1. ScNb3C4 (201) surface (space group No. 65), sites: 1: RPA, on RPBE's structures hydrogen adsorption energy in the random phase approximation -0.13 eV, chlorine adsorption energy in the random phase approximation -0.79 eV, adsorption energy difference (H minus Cl) in the random phase approximation 0.66 eV